{"compound": "monoclinic Ca2LaNbO6", "space_group": "C2/m", "method": "HSE", "mean distance from the La site to its 6 nearest neighbours [Å]": 2.388}